Computed values

| formula | symmetry | case | theory | remark | result | experiment |
|---|---|---|---|---|---|---|
| barium fluorogermanate | R-3m, rhombohedral | - | DFT-r2SCAN | - | magnitude of the Ge quadrupole coupling constant 5.19 MHz; highest Ge NQR frequency 0.865 MHz; V_zz at the F nucleus 13.4 ×10²¹ V/m²; η_Q(F) 0.27 | - |
| Mn2CoAl2B2 | Cmmm | - | DFT-r2SCAN | - | formation energy from the elements -0.44 eV/atom | - |
| Ti2WAl3 | R-3m, rhombohedral | - | DFT-HSE06 | - | lowest optical phonon frequency at Γ (imaginary shown as negative) 96.29 cm^-1 | - |
| scandium sesquiselenide | C2/m, monoclinic | T = 600 K | DFT-r2SCAN | - | frequency ω at which the normalized cumulative κ_L of 100 nm grains reaches 50% 60 cm^-1; frequency ω at which the normalized cumulative κ_L of 100 nm grains reaches 90% 154 cm^-1 | - |
| Mg2HgCdSe4 (101) surface | I-42m, tetragonal | top layer half a plane of Hg, then Se, from the bulk band edges | DFT-HSE06 | - | VBM depth below vacuum 6.53 eV | - |
| Im-3m W(100) on Im-3m Cr(100) | - | - | r2SCAN+rVV10 | - | separation work 3.97 J/m^2; d_min (film–substrate) 2.36 Å | - |
| BaAu2SiSeS3 | P1 | - | r2SCAN+rVV10 | - | effective electron mass at 10° to the a direction 0.25 m₀; conduction-band effective mass at 7° from [1−1−1] 0.35 m₀; conduction-band effective mass at 5° from [01−1] 0.40 m₀ | - |
| monolayer GeI2 stacked on monolayer WTeSe | - | - | HSE06 with r2SCAN's spin-orbit shift | - | calculated band gap of WTeSe 1.49 eV; calculated band gap of GeI2 2.66 eV | - |
| B11 TiAg | P4/nmm, tetragonal | - | DFT-r2SCAN | doubtful | average Fermi velocity 4.241 10⁵ m/s | - |
| LaCu2Al3 | P6/mmm, hexagonal | Pd dopant on a Cu site, substituted fraction x = 1/18 | SevenNet-0 (machine-learned potential) | - | substitution energy E_sub -1.15 eV | - |
| ThNiIn (10-10) surface | P-62m, hexagonal | top layer In, then Ni and, on the other side, top layer ThNiIn, then In | DFT-r2SCAN | - | average surface energy of the two slab faces 1.39 J/m^2; mean tensile surface stress averaged over in-plane directions 1.6 N/m | - |
| BiSbTe3 | R3m, rhombohedral | - | r2SCAN+rVV10 | - | formation energy from the elements -0.20 eV/atom | - |
| ZrPd2 | I4/mmm, tetragonal | - | DFT-r2SCAN | - | position of the reflectivity dip 720 nm; reflectance R(λ_dip) 37 % | - |
| beta-GaS | P63/mmc | on the r2SCAN+rVV10 structure | G0W0 from r2SCAN, plus r2SCAN's shift by spin-orbit coupling | - | calculated minimum direct band gap 3.13 eV | smallest direct gap 2.8 eV (298 K, approximate one-photon absorption edge) |
| Ba12IrAu6 | R-3, rhombohedral | - | DFT-r2SCAN | - | ħω_p 1.45 eV; rms electron group velocity at E_F 2.38 ×10⁵ m/s; lowest free-carrier plasma energy 1.32 eV; maximum Drude plasma frequency 1.68 eV | - |
| HfO2 (11-1) [P21/c] on an Ag2GeS3 (100) [Cmc21] substrate | - | - | r2SCAN+rVV10 | - | separation work 0.401 J/m^2; d_min (film–substrate) 2.31 Å; interface dipole potential -0.237 eV | - |
| Hf2Zr2Co2In5 | P2/m, monoclinic | neutral native Zr interstitial, 33 atoms per supercell, pure elements as reference | SevenNet-0 (machine-learned potential) | doubtful: a label or description may not fit the structure that was computed | E_f 1.67 eV | - |
| potassium lanthanum sulfide | R-3m, rhombohedral | - | r2SCAN+rVV10 | - | K/μ 1.64; longitudinal acoustic velocity 4.68 km/s; transverse elastic wave velocity v_t 2.71 km/s; mean sound speed 3.01 km/s; T_Debye 293 K; glass limit of κ_lat 0.60 W/(m·K) | - |
| Fr3Al2As3 | P21/m, monoclinic | - | r2SCAN+rVV10 | - | mean Bader basin volume V_Bader of Fr 40.5 Å^3; mean Bader basin volume V_Bader of Al 8.0 Å^3; mean Bader basin volume V_Bader of As 41.6 Å^3 | - |
| CaNiSnN2 | R3m, rhombohedral | - | DFT-r2SCAN | - | maximum local magnetic moment 1.12 μB; saturation magnetic polarisation J_s 0.00 T; E(lowest non-FM order) − E(FM) -75 meV per magnetic atom | - |
| Ni9N | P321, trigonal | - | DFT-r2SCAN | the magnetic order is undecided | net spin moment 0.42 Bohr magnetons per atom | - |
| HgSO4 | Pmn21 | holes | r2SCAN with spin–orbit coupling | - | Seebeck coefficient at 900 K and a carrier concentration of 1e+18 cm⁻³ 810 μV K⁻¹; Seebeck coefficient at 900 K and a carrier concentration of 1e+19 cm⁻³ 612 μV K⁻¹; Seebeck coefficient at 900 K and a carrier concentration of 1e+20 cm⁻³ 413 μV K⁻¹; Seebeck coefficient at 900 K and a carrier concentration of 1e+21 cm⁻³ 215 μV K⁻¹ | - |
| RuBe4 | Cmcm | (130) surface | DFT-PBEsol | - | electron work function 4.80 eV | - |
| potassium cyanide | Cc, monoclinic | under 2 GPa pressure | DD-PBE0 | - | calculated direct band gap 9.460 eV; optical transition energy (median) 15.51 eV | - |